formula & space group & case & theory & result \\
\hline
triclinic C$_{6}$H$_{12}$N$_{2}$O$_{2}$S & #2 & - & r2SCAN+rVV10 & elastic constant (C44) 8.3 GPa; elastic constant (C55) 13.2 GPa; elastic constant (C66) 8.2 GPa; elastic constant (C14) -1.1 GPa; elastic constant (C15) -0.3 GPa; elastic constant (C16) 1.9 GPa \\
Sr2Cu4GeSb3 & P-4m2 & - & r2SCAN & mean Bader basin volume (Sr) 19.0 Å³; mean Bader basin volume (Cu) 16.4 Å³; mean Bader basin volume (Ge) 22.6 Å³; mean Bader basin volume (Sb) 29.1 Å³ \\
LiMo2O5(AsO4) & Pmmn & holes & r2SCAN + SOC & Seebeck coefficient at 300 K (doping 1e+18 per cm³) 708 μV/K; Seebeck coefficient at 300 K (doping 1e+19 per cm³) 509 μV/K; Seebeck coefficient at 300 K (doping 1e+20 per cm³) 310 μV/K; Seebeck coefficient at 300 K (doping 1e+21 per cm³) 114 μV/K \\
triclinic C$_{28}$H$_{32}$Cl$_{2}$MnN$_{8}$O$_{2}$ & #2 & - & r2SCAN+rVV10 & electron effective mass 4.90 electron masses \\
monoclinic Cd1 Cu2 S1 Sn1 Te3 & #8 & at a pressure of 0.5 GPa & r2SCAN & lowest optical phonon at the zone centre (negative if imaginary) 46.77 cm⁻¹ \\
orthorhombic Mg3 S4 Zn1 & #65 & - & PBEsol & formation energy -1.25 eV per atom \\
tetragonal Mn1 Ni1 O4 Zn1 & #91 & - & r2SCAN+U & hole mass (in the ab plane) 1.3 m_e \\
rhombohedral O24 P6 Ti3 V2 W1 & #146 & - & r2SCAN+U & sizes of spin moments (with spin-orbit coupling, V) 2.31 μB; sizes of spin moments (with spin-orbit coupling, W) 1.42 μB; net spin moment (with spin-orbit coupling) 3.96 μB per formula unit \\